DFT results

Within r2SCAN+rVV10, Sr2La4As3O2 [I4/mmm] is found to have a Sr-site Vzz of -9.46 ×10²¹ V/m², a ηQ(Sr) of 0.00, a modulus of the strontium nuclear quadrupole coupling e²Qq/h of 69.7 MHz, a highest NQR transition frequency for Sr of 11.6 MHz, a La-site Vzz of -13.0 ×10²¹ V/m² and a ηQ(La) of 0.41.